Mg2Pt9Sn [P4/mmm] by DFT-r2SCAN -> real part of the dielectric constant at a wavelength of 633 nm 2.0, imaginary part of the dielectric constant at a wavelength of 633 nm 35
Pd5Pt5Cu2 [C2/m] by DFT-r2SCAN -> real part of the dielectric constant at a wavelength of 633 nm -19, imaginary part of the dielectric constant at a wavelength of 633 nm 21